With r²SCAN, we obtain for LuNbO4 [Cmcm, #63] a volume of the conventional unit cell of 373.3 Å³, a number of atoms in the cell of 24 and a volume per atom of 15.55 Å³.